Computed values

Mo2ScO6 [P2_1, #4] | r2SCAN+U | bulk modulus divided by modulus of rigidity: 2.25 | longitudinal acoustic velocity: 8.06 km/s | shear sound velocity: 4.26 km/s | average sound velocity: 4.76 km/s | Debye characteristic temperature: 625 K | minimum lattice thermal conductivity κ_min: 1.8 W/m·K
Ni6AgS8 [R-3, #148] | r2SCAN (remark: metallic, and in good metals electrons carry most of the heat) | bulk modulus divided by modulus of rigidity: 2.84 | longitudinal acoustic velocity: 4.22 km/s | shear sound velocity: 2.07 km/s | average sound velocity: 2.32 km/s | Debye characteristic temperature: 273 K | minimum lattice thermal conductivity κ_min: 0.73 W/m·K
Ga2PtY [Cmcm, #63] | r2SCAN (remark: metallic, and in good metals electrons carry most of the heat) | bulk modulus divided by modulus of rigidity: 1.96 | longitudinal acoustic velocity: 4.52 km/s | shear sound velocity: 2.49 km/s | average sound velocity: 2.78 km/s | Debye characteristic temperature: 314 K | minimum lattice thermal conductivity κ_min: 0.76 W/m·K
Rh7Ge [Fm-3m, #225] | r2SCAN (remark: metallic, and in good metals electrons carry most of the heat) | bulk modulus divided by modulus of rigidity: 2.00 | longitudinal acoustic velocity: 6.05 km/s | shear sound velocity: 3.32 km/s | average sound velocity: 3.70 km/s | Debye characteristic temperature: 459 K | minimum lattice thermal conductivity κ_min: 1.2 W/m·K
MgHfO3 [Pnma] | r2SCAN | bulk modulus divided by modulus of rigidity: 1.81 | longitudinal acoustic velocity: 6.51 km/s | shear sound velocity: 3.68 km/s | average sound velocity: 4.09 km/s | Debye characteristic temperature: 543 K | minimum lattice thermal conductivity κ_min: 1.5 W/m·K
FeZr3Hf3Te2 [P-62m, #189] | r2SCAN (remark: metallic, and in good metals electrons carry most of the heat) | bulk modulus divided by modulus of rigidity: 1.89 | longitudinal acoustic velocity: 4.58 km/s | shear sound velocity: 2.55 km/s | average sound velocity: 2.84 km/s | Debye characteristic temperature: 307 K | minimum lattice thermal conductivity κ_min: 0.71 W/m·K
Bi3Mn2O7 [P21] | r2SCAN+U | bulk modulus divided by modulus of rigidity: 1.66 | longitudinal acoustic velocity: 3.32 km/s | shear sound velocity: 1.92 km/s | average sound velocity: 2.13 km/s | Debye characteristic temperature: 260 K | minimum lattice thermal conductivity κ_min: 0.67 W/m·K
ZnPt6Y [P4/mmm, #123] | r2SCAN (remark: metallic, and in good metals electrons carry most of the heat) | bulk modulus divided by modulus of rigidity: 2.89 | longitudinal acoustic velocity: 4.19 km/s | shear sound velocity: 2.04 km/s | average sound velocity: 2.29 km/s | Debye characteristic temperature: 271 K | minimum lattice thermal conductivity κ_min: 0.72 W/m·K
ZrSc2CaO6 [R3, #146] | r2SCAN | bulk modulus divided by modulus of rigidity: 2.15 | longitudinal acoustic velocity: 7.91 km/s | shear sound velocity: 4.24 km/s | average sound velocity: 4.74 km/s | Debye characteristic temperature: 607 K | minimum lattice thermal conductivity κ_min: 1.7 W/m·K
Cu2Fe5P6O24 [P-1, #2] | r2SCAN+U | bulk modulus divided by modulus of rigidity: 1.98 | longitudinal acoustic velocity: 7.14 km/s | shear sound velocity: 3.92 km/s | average sound velocity: 4.37 km/s | Debye characteristic temperature: 584 K | minimum lattice thermal conductivity κ_min: 1.7 W/m·K
ZrCuZn [P-62m] | r2SCAN (remark: metallic, and in good metals electrons carry most of the heat) | bulk modulus divided by modulus of rigidity: 2.20 | longitudinal acoustic velocity: 5.25 km/s | shear sound velocity: 2.79 km/s | average sound velocity: 3.12 km/s | Debye characteristic temperature: 368 K | minimum lattice thermal conductivity κ_min: 0.95 W/m·K
PtIrSe4 [P2/m] | r2SCAN+rVV10 (remark: metallic, and in good metals electrons carry most of the heat) | bulk modulus divided by modulus of rigidity: 1.86 | longitudinal acoustic velocity: 3.52 km/s | shear sound velocity: 1.97 km/s | average sound velocity: 2.19 km/s | Debye characteristic temperature: 240 K | minimum lattice thermal conductivity κ_min: 0.56 W/m·K
RhRuTi2 [P4/mmm, #123] | r2SCAN (remark: metallic, and in good metals electrons carry most of the heat) | bulk modulus divided by modulus of rigidity: 2.70 | longitudinal acoustic velocity: 6.18 km/s | shear sound velocity: 3.08 km/s | average sound velocity: 3.45 km/s | Debye characteristic temperature: 421 K | minimum lattice thermal conductivity κ_min: 1.2 W/m·K
Mg2AgAu4Al [R-3m] | r2SCAN (remark: metallic, and in good metals electrons carry most of the heat) | bulk modulus divided by modulus of rigidity: 4.19 | longitudinal acoustic velocity: 3.50 km/s | shear sound velocity: 1.49 km/s | average sound velocity: 1.68 km/s | Debye characteristic temperature: 195 K | minimum lattice thermal conductivity κ_min: 0.54 W/m·K
Sc2CoNi3Si4 [P-4m2] | r2SCAN (remark: metallic, and in good metals electrons carry most of the heat) | bulk modulus divided by modulus of rigidity: 2.21 | longitudinal acoustic velocity: 6.89 km/s | shear sound velocity: 3.66 km/s | average sound velocity: 4.09 km/s | Debye characteristic temperature: 511 K | minimum lattice thermal conductivity κ_min: 1.4 W/m·K
Ti2Pd3In [P-3m1] | r2SCAN (remark: metallic, and in good metals electrons carry most of the heat) | bulk modulus divided by modulus of rigidity: 4.49 | longitudinal acoustic velocity: 4.68 km/s | shear sound velocity: 1.94 km/s | average sound velocity: 2.20 km/s | Debye characteristic temperature: 258 K | minimum lattice thermal conductivity κ_min: 0.74 W/m·K
Ga3RhNi4Y2 [P-4m2, #115] | r2SCAN (remark: metallic, and in good metals electrons carry most of the heat) | bulk modulus divided by modulus of rigidity: 3.44 | longitudinal acoustic velocity: 4.87 km/s | shear sound velocity: 2.23 km/s | average sound velocity: 2.52 km/s | Debye characteristic temperature: 299 K | minimum lattice thermal conductivity κ_min: 0.83 W/m·K
NiBa2C2 [P-3m1, #164] | r2SCAN (remark: metallic, and in good metals electrons carry most of the heat) | bulk modulus divided by modulus of rigidity: 2.49 | longitudinal acoustic velocity: 4.10 km/s | shear sound velocity: 2.10 km/s | average sound velocity: 2.35 km/s | Debye characteristic temperature: 247 K | minimum lattice thermal conductivity κ_min: 0.57 W/m·K
Co2La [R3m, #160] | r2SCAN (remark: metallic, and in good metals electrons carry most of the heat) | bulk modulus divided by modulus of rigidity: 2.54 | longitudinal acoustic velocity: 3.73 km/s | shear sound velocity: 1.89 km/s | average sound velocity: 2.12 km/s | Debye characteristic temperature: 247 K | minimum lattice thermal conductivity κ_min: 0.64 W/m·K
YCoSn2 [Cmcm] | r2SCAN (remark: metallic, and in good metals electrons carry most of the heat) | bulk modulus divided by modulus of rigidity: 1.98 | longitudinal acoustic velocity: 4.33 km/s | shear sound velocity: 2.38 km/s | average sound velocity: 2.65 km/s | Debye characteristic temperature: 287 K | minimum lattice thermal conductivity κ_min: 0.67 W/m·K
Al2WTi5 [I4/mmm, #139] | r2SCAN (remark: metallic, and in good metals electrons carry most of the heat) | bulk modulus divided by modulus of rigidity: 1.95 | longitudinal acoustic velocity: 6.12 km/s | shear sound velocity: 3.38 km/s | average sound velocity: 3.77 km/s | Debye characteristic temperature: 441 K | minimum lattice thermal conductivity κ_min: 1.1 W/m·K
Ni2Co2MgY [Imm2, #44] | r2SCAN (remark: metallic, and in good metals electrons carry most of the heat) | bulk modulus divided by modulus of rigidity: 2.49 | longitudinal acoustic velocity: 5.26 km/s | shear sound velocity: 2.69 km/s | average sound velocity: 3.02 km/s | Debye characteristic temperature: 370 K | minimum lattice thermal conductivity κ_min: 1.0 W/m·K
layered perovskite Ta2SrLi2O7 [I4/mmm, #139] | r2SCAN | bulk modulus divided by modulus of rigidity: 1.40 | longitudinal acoustic velocity: 5.91 km/s | shear sound velocity: 3.58 km/s | average sound velocity: 3.95 km/s | Debye characteristic temperature: 517 K | minimum lattice thermal conductivity κ_min: 1.4 W/m·K
Ga2CoMn3V2 [R3m, #160] | r2SCAN (remark: metallic, and in good metals electrons carry most of the heat) | bulk modulus divided by modulus of rigidity: 2.08 | longitudinal acoustic velocity: 5.07 km/s | shear sound velocity: 2.74 km/s | average sound velocity: 3.06 km/s | Debye characteristic temperature: 384 K | minimum lattice thermal conductivity κ_min: 1.0 W/m·K
RhMnCaAs2 [I-4m2, #119] | r2SCAN (remark: metallic, and in good metals electrons carry most of the heat) | bulk modulus divided by modulus of rigidity: 2.79 | longitudinal acoustic velocity: 4.14 km/s | shear sound velocity: 2.04 km/s | average sound velocity: 2.29 km/s | Debye characteristic temperature: 257 K | minimum lattice thermal conductivity κ_min: 0.65 W/m·K
RhVSe4 [Cm] | r2SCAN+rVV10 | bulk modulus divided by modulus of rigidity: 1.86 | longitudinal acoustic velocity: 3.48 km/s | shear sound velocity: 1.94 km/s | average sound velocity: 2.16 km/s | Debye characteristic temperature: 237 K | minimum lattice thermal conductivity κ_min: 0.55 W/m·K
Fe10Si [C2/m] | r2SCAN (remark: metallic, and in good metals electrons carry most of the heat) | bulk modulus divided by modulus of rigidity: 2.27 | longitudinal acoustic velocity: 6.15 km/s | shear sound velocity: 3.24 km/s | average sound velocity: 3.62 km/s | Debye characteristic temperature: 477 K | minimum lattice thermal conductivity κ_min: 1.4 W/m·K
BaFeP2O8 [C2/m, #12] | r2SCAN+U (remark: metallic, and in good metals electrons carry most of the heat) | bulk modulus divided by modulus of rigidity: 1.66 | longitudinal acoustic velocity: 5.22 km/s | shear sound velocity: 3.02 km/s | average sound velocity: 3.35 km/s | Debye characteristic temperature: 419 K | minimum lattice thermal conductivity κ_min: 1.1 W/m·K
Zr9W4B [P63/mmc] | r2SCAN (remark: metallic, and in good metals electrons carry most of the heat) | bulk modulus divided by modulus of rigidity: 2.60 | longitudinal acoustic velocity: 4.81 km/s | shear sound velocity: 2.43 km/s | average sound velocity: 2.72 km/s | Debye characteristic temperature: 299 K | minimum lattice thermal conductivity κ_min: 0.73 W/m·K
BaNiRuAs2 [I-4m2] | r2SCAN (remark: metallic, and in good metals electrons carry most of the heat) | bulk modulus divided by modulus of rigidity: 2.19 | longitudinal acoustic velocity: 4.05 km/s | shear sound velocity: 2.16 km/s | average sound velocity: 2.41 km/s | Debye characteristic temperature: 261 K | minimum lattice thermal conductivity κ_min: 0.62 W/m·K
FeVTa [Imma, #74] | r2SCAN (remark: metallic, and in good metals electrons carry most of the heat) | bulk modulus divided by modulus of rigidity: 2.18 | longitudinal acoustic velocity: 5.30 km/s | shear sound velocity: 2.83 km/s | average sound velocity: 3.16 km/s | Debye characteristic temperature: 389 K | minimum lattice thermal conductivity κ_min: 1.0 W/m·K
Ca2PtScO6 [P21/c] | r2SCAN | bulk modulus divided by modulus of rigidity: 2.18 | longitudinal acoustic velocity: 6.84 km/s | shear sound velocity: 3.65 km/s | average sound velocity: 4.08 km/s | Debye characteristic temperature: 532 K | minimum lattice thermal conductivity κ_min: 1.5 W/m·K